Simulation summary

| Crystal | Symmetry | Functional | Remark | E_f [eV atom⁻¹] | experiment |
|---|---|---|---|---|---|
| triclinic Li2Cr2B4O9(OH)3 | #1 | r²SCANh | - | -2.17 | - |
| monoclinic Li3Sm2DyTe6 | #12 | r²SCAN+rVV10 | - | -1.53 | - |
| orthorhombic NaLiGe4O9 | #29 | r²SCAN | - | -1.93 | - |
| monoclinic Hg2MoWO8 | #5 | r²SCAN+D3(BJ) | - | -1.65 | - |
| trigonal GdInTeO6 | #149 | r²SCAN | - | -2.11 | - |
| monoclinic RbPuGeTe3 | #11 | r²SCAN+rVV10 | - | -0.96 | - |
| tetragonal Al4PBiSb2 | #121 | HSE | doubtful: it includes the strain energy of another functional's geometry | -0.27 | - |
| Li4SeO5 | I4/m | r²SCAN | - | -1.65 | - |
| trigonal Ca2Pd4GeSi | #164 | r²SCAN | - | -0.72 | - |
| tetragonal YCoIn5 | #123 | r²SCAN | - | -0.31 | - |
| monoclinic ZrTiSb2 | #4 | r²SCAN | - | -0.64 | - |
| β-BeI2 | - | rev-vdW-DF2 | - | -0.57 | BeI2 (phase not stated): formation enthalpy -192.5 kJ/mol (298.15 K) |